Computed values

With BLYP, we obtain for Hf₂AlCuO₆ (space group R3, rhombohedral) a unit cell volume (hexagonal axes, 30 atoms) of 349.3 Å³ and a volume per atom of 11.64 Å³. Calculations on La2NiZnC (space group P4/mmm) with LDA yield a unit cell volume (5 atoms) of 100.3 Å³ and a volume per atom of 20.06 Å³. Calculations on WSiC2 (space group R3m) with PBE yield a unit cell volume (hexagonal axes) of 141.3 Å³ and a number of formula units Z of 3. With r2SCAN+rVV10, we obtain for PtI₂ (space group R3̄, rhombohedral) a unit cell volume (hexagonal axes) of 1003 Å³, a number of atoms in the cell of 27 and a volume per atom of 37.14 Å³. With r2SCAN+U, we obtain for Fe₂O₃ (space group Pmma, orthorhombic) a unit cell volume (40 atoms) of 445.6 Å³. Calculations on Mn₂SmSi₂ (space group I4/mmm, tetragonal) with PBEsol yield a unit cell volume (10 atoms) of 156.4 Å³. With SOGGA, we obtain for AlCoRuTa (space group Pmmm, orthorhombic) a unit cell volume of 54.29 Å³ and a number of formula units Z of 1. Calculations on TaNb (space group Pm-3m) with PBEsol yield a unit cell volume (2 atoms) of 35.16 Å³. With PBEsol+U+D4, we obtain for USrCa₂O₆ (space group R3̄, rhombohedral) a unit cell volume (hexagonal axes) of 461.1 Å³ and a number of atoms in the cell of 30. Calculations on Pd₂LiH₂ (space group P3̄m1, trigonal) with PBEsol yield a unit cell volume (5 atoms) of 47.50 Å³. With r2SCAN, we obtain for Ni2PdS4 (space group Cmmm) a unit cell volume (14 atoms) of 218.6 Å³ and a volume per atom of 15.62 Å³. With r2SCAN, we obtain for Ga₆PtRhBa₂ (space group R3̄m, rhombohedral) a unit cell volume (hexagonal axes) of 664.8 Å³, a number of formula units Z of 3 and a volume per atom of 22.16 Å³. With PBEsol, we obtain for NbGaPb₂O₆ (space group P4/mmm, tetragonal) a unit cell volume of 128.6 Å³ and a number of formula units Z of 1. Calculations on Hf3Se (space group I-4) with MACE-MPA-0 (machine-learned potential) yield a unit cell volume of 646.8 Å³ and a number of formula units Z of 8. With TPSS, we obtain for Sc3AuIn2 (space group P4/mmm) a unit cell volume of 127.5 Å³, a number of atoms in the cell of 6 and a volume per atom of 21.25 Å³. With PBE, we obtain for fluorite CaF₂ a unit cell volume of 167.8 Å³ and a number of formula units Z of 4. Calculations on GaAlAs2 (space group P3m1) with PBE yield a unit cell volume of 94.63 Å³ and a number of formula units Z of 1. Calculations on Ga₈Fe₁₅Hf₆ (space group Fm3̄m, cubic) with r2SCAN yield a unit cell volume (Z = 4) of 1640 Å³ and a volume per atom of 14.14 Å³. With GFN1-xTB (tight binding), we obtain for CoSi (space group Fm3̄m, cubic) a unit cell volume (Z = 4) of 104.4 Å³. Calculations on Fe₅MgAs₃ (space group P4/nmm, tetragonal) with r2SCAN yield a unit cell volume (Z = 2) of 264.1 Å³. With r2SCAN+rVV10, we obtain for PbCa₃N (space group Pnma, orthorhombic) a unit cell volume (20 atoms) of 486.0 Å³. With PBEsol, we obtain for Hf3InN4 (space group Pm-3m) a unit cell volume of 94.51 Å³ and a number of atoms in the cell of 8. Calculations on NiCoFe₂ (space group P4/mmm, tetragonal) with PBE yield a unit cell volume (Z = 1) of 45.28 Å³. With PBE+D3(BJ), we obtain for BiSn₂Sr₄SbP₄ (space group I4mm, tetragonal) a unit cell volume (24 atoms) of 690.0 Å³.